{"compound": "cubic Mg3ZnO4", "space_group": "P-43m", "system": "F-for-O substitution (FO), in the growth limit that most favours this defect", "method": "r2SCAN with HSE06 band edges", "remark": "further charges may be stable", "formation energy at the VBM for charge state +1 [eV]": -2.47}
{"compound": "monoclinic Sc2RuGe2", "space_group": "C2/m", "method": "r2SCAN", "3d-projected electron count per Sc site in the occupied bands": 1.8, "mean energy of the filled scandium 3d states measured from the Fermi level [eV]": -2.00, "4d-projected electron count per Ru site in the occupied bands": 7.5, "mean energy of the filled ruthenium 4d states measured from the Fermi level [eV]": -2.49, "4s-projected electron count per Ge site in the occupied bands": 1.4, "mean energy of the filled germanium 4s states measured from the Fermi level [eV]": -9.20}
{"compound": "tetragonal Sr4PbS5", "space_group": "I4/m", "method": "PBEsol", "low-frequency dielectric constant": 24.1}
{"compound": "monoclinic K2Sn2S5", "space_group": "C2/c", "method": "HSE06", "theoretical bandgap [eV]": 2.40, "experiment": "band gap = 2.36 eV (monoclinic)"}
{"compound": "trigonal BaSr2As2", "space_group": "P-3m1", "method": "r2SCAN0", "theoretical bandgap [eV]": 2.92}
{"compound": "monoclinic YSbS3", "space_group": "P21/m", "system": "Sn-for-Sb substitution (SnSb)", "method": "r2SCAN+rVV10 with HSE06 band edges", "E(+1/0) - E_VBM [eV]": 0.19, "E_CBM - E(+1/0) [eV]": 1.19, "E(0/-1) - E_VBM [eV]": 0.36, "E_CBM - E(0/-1) [eV]": 1.02}
{"compound": "tetragonal V8Cr", "space_group": "I4/mmm", "method": "PBEsol", "atomic volume [A^3/atom]": 12.7}
{"compound": "hexagonal LaCo6Si6", "space_group": "P6/mmm", "method": "r2SCAN", "interband ε2 at 3 eV": 14, "interband ε2 at 5 eV": 16}
{"compound": "Sc2WC2", "space_group": "C2/c", "method": "r2SCAN", "R(450 nm) [%]": 36, "R(550 nm) [%]": 34, "R(633 nm) [%]": 44, "R(650 nm) [%]": 45}
{"compound": "P63mc cadmium selenide (10-10)/Pnma magnesium tetraboride (100)", "method": "r2SCAN+rVV10 with HSE06 band edges", "valence band offset ΔEv (positive if lower in the substrate) [eV]": -1.96, "conduction band offset ΔEc (positive if lower in the substrate) [eV]": -1.18}
{"compound": "Fm-3m Ag(111) on F-43m ZnS(111)A", "method": "r2SCAN+rVV10", "minimum atom–atom distance between film and substrate [angstrom]": 2.45, "dipole-induced potential shift at the interface [eV]": -0.485}
{"compound": "orthorhombic RbCu2TaTe4", "space_group": "Ama2", "system": "conduction-band electrons", "method": "r2SCAN + SOC", "remark": "The undoped crystal's own electrons and holes change the coefficient by 10 μV/K or more up to 10¹⁸ per cm³ at 900 K, and the second set's often at heavier doping and lower temperature too. Those values hang on the gap, and on giving electrons and holes the same relaxation time. r2SCAN usually makes a gap too narrow. HSE06 gives these bands a gap of 1.70 eV", "thermoelectric power (TEP) at 300 K with doping of 1e+18 per cubic centimetre [μV K⁻¹]": -664, "thermoelectric power (TEP) at 300 K with doping of 1e+19 per cubic centimetre [μV K⁻¹]": -467, "thermoelectric power (TEP) at 300 K with doping of 1e+20 per cubic centimetre [μV K⁻¹]": -277, "thermoelectric power (TEP) at 300 K with doping of 1e+21 per cubic centimetre [μV K⁻¹]": -107}
{"compound": "monoclinic Rh2SeSBr2", "space_group": "Cm", "method": "r2SCAN+rVV10", "atomic volume [A^3/atom]": 21.9}
{"compound": "monoclinic Sn(BF4)F", "space_group": "Cc", "method": "r2SCAN+rVV10 and r2SCAN", "Frohlich constant for electrons": 9.40, "Fröhlich coupling constant α for holes": 8.90, "mean LO phonon frequency ωLO [meV]": 36}
{"compound": "tetragonal MnPt12In3", "space_group": "P4/mmm", "method": "r2SCAN", "density of states at the Fermi energy including spin-orbit interaction [per eV per atom]": 0.78}
{"compound": "cubic NaPrTe2", "space_group": "Fd-3m", "system": "vanadium-for-Pr substitution, in the growth limit that most favours this defect", "method": "r2SCAN+rVV10 with HSE06 band edges", "formation energy at the VBM for charge state +2 [eV]": 1.12, "formation energy at the VBM for charge state +1 [eV]": 0.74, "formation energy at the VBM for charge state 0 [eV]": 0.84, "formation energy at the VBM for charge state -1 [eV]": 1.64}
{"compound": "cubic Fr2NaAmCl6", "space_group": "Fm-3m", "method": "r2SCAN+rVV10", "Bader volume averaged over Fr sites [Å^3]": 43.1, "Bader volume averaged over Na sites [Å^3]": 8.6, "Bader volume averaged over Am sites [Å^3]": 19.2, "Bader volume averaged over Cl sites [Å^3]": 33.7}
{"compound": "tetragonal Ca2RhIr3Sn4", "space_group": "P-4m2", "system": "193Ir Mössbauer spectroscopy", "method": "r2SCAN", "mean isomer shift δ with respect to metallic iridium [mm/s]": 0.07}
{"compound": "monoclinic C4H16I4N2O2Pb (001)", "space_group": "P21/c", "system": "I (out of HI) termination above H, H (out of HI) and H", "method": "r2SCAN+rVV10", "scalar surface stress ½ Tr f (positive if tensile) [N/m]": 0.0}
{"compound": "interface between yttrium monosilicide and zinc sulfide (110)", "method": "r2SCAN with HSE06 band edges", "remark": "this method failed a lab check: a barrier's change between two contacts on one III–V crystal; this method failed a lab check: a barrier's change between two nitrides or other such compounds on Si or Ge", "n-type Schottky barrier height [eV]": 1.22, "p-type Schottky barrier height [eV]": 2.14}
{"compound": "triclinic C12H16N2NiO8", "space_group": "P-1", "method": "r2SCAN+rVV10", "formation energy per atom [eV/atom]": -0.55}
{"compound": "BaMgRhIn2", "space_group": "P4/mmm", "method": "r2SCAN", "modulus of the indium nuclear quadrupole coupling e²Qq/h [MHz]": 527, "highest NQR transition frequency for In [MHz]": 87.1}
{"compound": "distorted-rutile NbO2", "space_group": "I41/a", "system": "positive charge carriers (holes)", "method": "HSE06 + SOC", "remark": "The holes are so heavy that they may hop rather than move in bands, which the calculation assumes", "peak relaxation-time-normalized power factor at 300 K [×10¹⁰ W/(m K² s)]": 8.6, "peak relaxation-time-normalized power factor at 600 K [×10¹⁰ W/(m K² s)]": 17, "peak relaxation-time-normalized power factor at 900 K [×10¹⁰ W/(m K² s)]": 19}
{"compound": "α-cristobalite GeO2", "system": "under uniaxial strain of +2.25% in the [100] direction", "method": "PBEsol", "low-frequency dielectric constant": 5.7, "experiment": "unstrained GeO2 (phase not stated): static permittivity = 7.44 (in the basal plane, 298 K, infrared)"}
{"compound": "triclinic Fe2Ti3P6O24Te", "space_group": "P1", "method": "HSE06", "theoretical direct gap Eg^dir [eV]": 1.68, "theoretical electronic band gap Eg with SOC included [eV]": 1.66}
{"compound": "LaAl3Ge2", "space_group": "P63/mmc", "method": "r2SCAN", "optical dielectric constant (real part, 633 nm)": -9.6, "imaginary part of the dielectric constant at a wavelength of 633 nm": 19}
{"compound": "tetragonal MgVGe", "space_group": "P4/nmm", "method": "PBEsol+DMFT", "long-time d-shell moment in the paramagnet (maximum over sites) [μB]": 0.332, "largest instantaneous d-shell magnetic moment [μB]": 1.931, "quasiparticle mass enhancement": 1.382}
{"compound": "tetragonal Y5Au4Al (110)", "space_group": "P4/mmm", "system": "5.0 Å slab", "method": "HSE06", "work function [eV]": 3.34}
{"compound": "orthorhombic BaCaAgAu", "space_group": "Amm2", "method": "r2SCAN", "modulus of the calcium nuclear quadrupole coupling e²Qq/h [MHz]": 1.37, "highest NQR transition frequency for Ca [MHz]": 0.294, "Vzz at the Ag nucleus [×10²¹ V/m²]": 9.46, "electric field gradient asymmetry η at the silver nucleus": 0.51}
{"compound": "monoclinic K2Sr3Si3O10", "space_group": "C2/c", "method": "r2SCAN shifted to the HSE06 gap", "direct absorption edge (α = 1 μm⁻¹) [eV]": 7.01, "theoretical onset energy in excess of the band gap Eg [eV]": 0.68, "direct absorption edge (α = 10 μm⁻¹) [eV]": 7.89, "direct optical absorption coefficient α at λ = 589 nm [per μm]": 0.00, "ideal solar cell efficiency for a 0.5 μm thick absorber with direct absorption only [%]": 0.0}
{"compound": "amorphous 53.8In2O3-46.2MgO (mol%)", "method": "r2SCAN+rVV10", "remark": "a learned potential made the glass", "optical relative permittivity ε_opt": 4.15, "static permittivity εs": 14.7}
{"compound": "Co2AlGe", "space_group": "P4/mmm", "method": "r2SCAN", "slope of ln(magnetic moment) vs. ln(volume)": 1.09, "hydrostatic bulk modulus [GPa]": 194}